First-principles data

La3LuN2Se2F2 (Cm) was studied in r2SCAN, where its ΔHf equals -2.63 eV per atom.
Within RPA+ on r2SCAN's orbitals, sulfur-vacancy-assisted migration of sulfur-site chlorine in zinc monosulfide (zinc-blende, q=+3) (remark: The guest and the vacancy have formal charges of one sign, so they may repel, and be kept together only by the definition; this method missed its lab check) is found to have a migration energy Em for 3D transport of 1.47 eV.